DFT results

DFT (r2SCAN) gives Se at the S position (Se_{S}) (6-fold site) in La3NOS2 (space group C2/m) (1 in 8) (remark: doubtful: a label or description may not fit the structure that was computed) a mean distance from the doped site to its 6 nearest neighbours of 3.221 Å.